Simulation summary

With PBEsol, we obtain for Ti6TaMoGe4 in C2/m a calculated band gap Eg of 0.00 eV.
Calculations on Ca3AuSn3Ge2 in P-62m with r2SCAN yield a calculated band gap Eg of 0.00 eV.
With r2SCAN+rVV10 with HSE06 band edges, we obtain for Al on Be's site in ZnBeTe2 in Pmn21 (in the growth that favours it most) a formation energy with the Fermi level at midgap of 0.69 eV.
With r2SCAN+rVV10, we obtain for Ag-site Cu (Cu_Ag) in Fr2AgF6 in Fm-3m (1 of 4 replaced) a N(E) within ~0.4 eV of EF of 0.233 states/eV per atom, a spin polarisation near the Fermi level of 95.11 %, a total spin magnetic moment of the cell of 4 Bohr magnetons and a highest spin magnetic moment among all atomic sites of 0.941 Bohr magnetons.
With r2SCAN, we obtain for ScP2O7 in P21 a hole effective mass at 4 degrees from the crystallographic a direction of 2.6 m0, a b-axis hole mass mh,b of 6.5 m0 and an effective hole mass along a direction tilted 4° from the normal to the a–b plane of 33 m0.
Calculations on Mg4In4Ga in I4/mmm with r2SCAN yield an average Mg Bader charge of 1.39 e, an average In Bader charge of -1.08 e and an average Ga Bader charge of -1.24 e.
With r2SCAN, we obtain for La3GaSe2 in Immm a r²SCAN adhesion energy per unit area on silver (001) of 1.20 J/m².
Calculations on CaTlAlS4 in Cmcm (with the lattice vectors of CaInAlS4) with HSE06 yield a calculated Eg (direct) of 1.846 eV.
With PET-MAD-S 1.6 (machine-learned potential), we obtain for In2CCl2 in P-3m1 a second-order elastic constant C44 of 4.49 GPa and a Poisson's ratio (Voigt–Reuss–Hill average) of 0.260.
Calculations on C13H10Cl2N2O in P-1 with r2SCAN+rVV10 yield a minimum H–N interatomic distance of 1.02 Å, a minimum C–H interatomic distance of 1.08 Å, a minimum C–N interatomic distance of 1.16 Å, a minimum C–O interatomic distance of 1.23 Å, a minimum C–C interatomic distance of 1.38 Å and a minimum C–Cl interatomic distance of 1.72 Å.
Calculations on BaPtO3 (barium platinate) in P63mc (T = 600 K) with r2SCAN yield a 3rd-order/2nd-order force ratio in percent for thermal displacements with classical statistics of 21, a percent of heat-carrying phonon scattering due to four-phonon processes of 18 and a percentage of κ_lat carried by phonon coherences of 6.
Calculations on Cs3TlW2S8 in P-3m1 with r2SCAN+rVV10 yield a hull distance of 47 meV per atom, an energy of cohesion of 4.31 eV per atom, a volumetric mass density of 4.42 g/cc and a formation enthalpy with spin-orbit coupling of -0.996 eV per atom.
With r2SCAN, we obtain for ordered ZnSnSb1.5As0.5 in C2 a volumetric mass density of 5.60 g/cc, an energy above the convex hull of competing phases of 11 meV per atom and an energy of cohesion of 2.61 eV per atom.
With r2SCAN with HSE06 band edges, we obtain for a HfGa2/zinc oxide (0001) stack (remark: this method failed its lab check) a φBn of -1.27 eV and a φBp of 3.77 eV.
Calculations on Sc8BiSb5 in I-4 with r2SCAN yield a Sc 3d partial density of states at the Fermi level per eV per Sc atom of 0.48, a Bi 6s partial density of states at the Fermi level per eV per Bi atom of 0.003, a Bi 6p partial density of states at the Fermi level per eV per Bi atom of 0.081, a Sb 5s partial density of states at the Fermi level per eV per Sb atom of 0.003 and a Sb 5p partial density of states at the Fermi level per eV per Sb atom of 0.067.
With r2SCAN, we obtain for gamma-zinc phosphate an electron density-of-states effective mass of 0.44 m0, a conduction band effective density of states Nc at 300 K of 7.4e+18 cm⁻³, a spacing of the two lowest CBs of 2.15 eV, an effective mass of holes of 2.8 m0, an effective hole mass for density of states calculations of 3.3 m0 and an effective DOS Nv (T = 300 K) of 1.5e+20 cm⁻³.
Calculations on Bi2CuO4 (copper bismuth oxide) in I4cm (T = 300 K) with r2SCAN yield a phonon frequency below which 50% of the heat is carried for a grain size of 100 nm of 47 cm^-1 and a phonon frequency below which 90% of the heat is carried for a grain size of 100 nm of 257 cm^-1.
Calculations on La4PTeSe2 in P2/m with r2SCAN+rVV10 yield a bulk modulus B of 71 GPa.
Calculations on TiBe2C2 in P-3m1 with r2SCAN yield a total magnetic moment per atom of 0.00 Bohr magnetons per atom.
Calculations on CsFeMoO5 in Cmc21 with r2SCAN yield a formation energy per atom of -2.03 eV per atom.
Calculations on Ba2Mn2As2O in C2/m (T = 600 K) with r2SCAN yield a lattice thermal conductivity (kL) of 1.6 W/m-K, a monoisotopic lattice thermal conductivity of 1.6 W/m-K, a phonon thermal conductivity for a grain size of 100 nm of 1.3 W/m-K, a lattice thermal diffusivity (D_lat) of 0.91 mm²/s, a heat capacity at constant volume (Cv) of 1.76 MJ/(m³ K) and a specific-heat-weighted anharmonic phonon linewidth in percent of frequency of 3.9.
Calculations on HgCo(CO3)2 in R-3 with r2SCAN+U yield an electron density-of-states effective mass of 1.2 m0, a conduction band effective density of states Nc at 300 K of 3.5e+19 cm⁻³, a splitting between the lowest CB and the next like-spin CB of 0.94 eV, an effective mass of holes of 2.0 m0, an effective hole mass for density of states calculations of 3.9 m0 and an effective DOS Nv (T = 300 K) of 1.9e+20 cm⁻³.
With PBEsol, we obtain for InGaNSb in Pmn21 a formation energy per atom of 0.07 eV per atom.
With r2SCAN+U, we obtain for Mn2FeCr3O8 in R-3m a volume per atom of 10.8 Å³ per atom.
With r2SCAN, we obtain for Sr3In2Ga4 in C2/m a minimum Ga–Ga interatomic distance of 2.44 Å, a minimum In–Ga interatomic distance of 2.64 Å and a minimum Sr–Ga interatomic distance of 3.45 Å.
With r2SCAN, we obtain for Cu2NiSn in Pmmn a plasma energy ħω_p of 6.22 eV, a root mean square (RMS) electron velocity on the Fermi surface of 7.12 ×10⁵ m/s, a λ × ρ0 of 9.56 ×10⁻¹⁶ Ω m², a lowest free-carrier plasma energy of 5.59 eV, a highest plasma frequency ωp in any direction of 7.32 eV and a product of bulk resistivity and mean free path (ρ0λ) along the optimal axis of 7.09 ×10⁻¹⁶ Ω m².
Calculations on ScCdInO4 in R3m with MACE-MPA-0 (machine-learned potential) yield a frequency of the lowest Γ-point optical mode (negative values denote imaginary frequencies) of 56.36 cm^-1.
Calculations on C12H12CdCl2N2 in C2/c with r2SCAN+rVV10 yield a calculated band gap Eg of 3.01 eV.
Calculations on Ti2WZn in P4/mmm with r2SCAN yield a resistivity–mean free path product along the worst axis of 14.7 ×10⁻¹⁶ Ω m².
Calculations on ScTiCo4Ga6 in Amm2 with SCAN+rVV10 yield a formation energy per atom of -0.36 eV per atom.
With r2SCAN+rVV10, we obtain for BaY2O2 in I4/mmm (remark: has imaginary modes; without LO-TO splitting) a top zone-centre optical mode of 504 cm^-1.
Calculations on the (110) surface of Bi2MoO6 in Pca21 (ending in O over BiO2, from the bulk band edges) with r2SCAN yield a surface EA of 4.07 eV.